Simulation summary

RhNi2Cu5 (space group C2/m) | PBEsol+DMFT | Sommerfeld coefficient 28.072 mJ/(mol K²)
rhombohedral CaLaAsTe (space group R3m) | r2SCAN+rVV10 | Cv(50 K) 40.4 J/(mol K) | Cv(100 K) 75.2 J/(mol K) | Cv(200 K) 92.4 J/(mol K) | Cv(298 K) 96.4 J/(mol K) | Cv(600 K) 98.8 J/(mol K) | Cv(1000 K) 99.6 J/(mol K)
tetragonal SrAgTeF (space group P4/nmm) | r²SCAN | Cv(50 K) 45.2 J/(mol K) | Cv(100 K) 74.4 J/(mol K) | Cv(200 K) 91.6 J/(mol K) | Cv(298 K) 96.0 J/(mol K) | Cv(600 K) 98.8 J/(mol K) | Cv(1000 K) 99.6 J/(mol K)
orthorhombic Ni₂PuO₆ (space group Pnnm) | r2SCAN+U | convex hull distance ΔE_hull 127 meV/atom | DOS at the Fermi level 0.30 per eV per atom | bare Sommerfeld coefficient 6.39 mJ/(mol K²) | mass density 7.48 g/cm³ | energy of formation including the spin-orbit interaction -1.727 eV/atom